Calculated properties

Within r²SCAN, triclinic CrFe2Ni2 [P-1] is found to have a Ni–Ni nearest-neighbor distance of 2.48 Å, a NN Fe–Ni separation of 2.49 Å and a NN Cr–Fe separation of 2.50 Å. Li2LaPuSe4 [P2/m] was studied in r2SCAN+rVV10 shifted to the HSE06 gap, where its real part of the refractive index for E ∥ b at 589 nm equals 2.87.